Computed values

When Ag2InAlSe4 in I-4 (temperature: 300) is calculated with Boltzmann equation in the hybrid HSE06, the mean lattice thermal conductivity at 300 K by the Boltzmann equation in HSE06 is 1.11 W/(m K), the lattice thermal conductivity in its worst direction at 300 K by the Boltzmann equation in HSE06 is 1.09 W/(m K), the ratio of the best direction's lattice thermal conductivity to the worst's at 300 K by the Boltzmann equation in HSE06 is 1.04 and the mean width of the phonons, as a share of their frequency, at 300 K by the Boltzmann equation in HSE06 is 4.13 %.
When the barium magnesium telluride BaMgTe2 in Pnma, No. 62 is calculated with r²SCAN+rVV10, the density is 4.98 g/cm³, the energy above competing phases is 37 meV/atom and the cohesive energy is 3.80 eV/atom.
When the lanthanum gadolinium oxide LaGdO2 in I4_1/amd, No. 141 is calculated with r2SCAN, the bulk modulus is 143 GPa.
When LiYbAlF6 in P-31c is calculated with r2SCAN, the energy above hull is 0.0 meV/atom, the cohesive energy is 5.17 eV/atom, the density is 4.96 g/cm³ and the formation energy with spin-orbit coupling is -3.766 eV/atom.